DFT results

Q: What does HSE06 + spin-orbit coupling give for mobile holes (h⁺) in InPSeS3 (P1)?
A: The Seebeck coefficient at 900 K (doping 1e+18 per cm³) is 700 μV/K, the Seebeck coefficient at 900 K (doping 1e+19 per cm³) is 503 μV/K, the Seebeck coefficient at 900 K (doping 1e+20 per cm³) is 313 μV/K and the Seebeck coefficient at 900 K (doping 1e+21 per cm³) is 160 μV/K.